Compound & Space group & Theory & Result \\
\hline
rock-salt ytterbium monoselenide & - & SCAN & elastic constant C33 155 GPa; elastic constant C44 32.1 GPa; elastic constant C66 32.1 GPa \\
CaCuSF & P4/nmm & r2SCAN meta-GGA & vibrational free energy (50 K) 37 meV/atom; vibrational free energy (100 K) 34 meV/atom; vibrational free energy (200 K) 18 meV/atom; vibrational free energy (298 K) -8 meV/atom; vibrational free energy (600 K) -130 meV/atom; vibrational free energy (1000 K) -351 meV/atom \\